DFT results

crystal	space group	method	electronic DOS in a window of about ±0.2 eV centered on the Fermi energy [states/eV per atom]	largest local magnetic moment (spin contribution) [μ_B]
CmNi2	Fd-3m	DFT-PBEsol	0.482	6.437